Within r2SCAN, Cs1 Cu3 Se2 (P-3m1) (remark: without LO-TO splitting) is found to have a maximum zone-center phonon frequency (no LO-TO splitting) of 335 cm⁻¹. ordered Ba$_{0.75}$Ca$_{0.25}$S (Cmmm) was studied in r²SCAN+rVV10 (remark: without LO-TO splitting), where its maximum zone-center phonon frequency (no LO-TO splitting) equals 257 cm⁻¹. Al1 Ti2 Zn1 (I4/mmm) was studied in PBEsol (remark: without LO-TO splitting), where its maximum zone-center phonon frequency (no LO-TO splitting) equals 344 cm⁻¹. Within MACE-MPA-0 (machine-learned potential), AuPdAgIn (Pmmm) (remark: without LO-TO splitting) is found to have a maximum zone-center phonon frequency (no LO-TO splitting) of 147 cm⁻¹. TiS (P63/mmc) was studied in PBEsol (remark: without LO-TO splitting), where its maximum zone-center phonon frequency (no LO-TO splitting) equals 362 cm⁻¹. Co3 Cu1 Pt2 (C2/m) was studied in EAM (force field) (remark: without LO-TO splitting), where its maximum zone-center phonon frequency (no LO-TO splitting) equals 282 cm⁻¹. δ-Al3Ni2 (P-3m1) (-3% uniaxial strain along [11-20]) was studied in MEAM (force field) (remark: without LO-TO splitting), where its maximum zone-center phonon frequency (no LO-TO splitting) equals 452 cm⁻¹. olivine lithium cobalt phosphate was studied in r²SCAN+U (remark: without LO-TO splitting), where its maximum zone-center phonon frequency (no LO-TO splitting) equals 1133 cm⁻¹.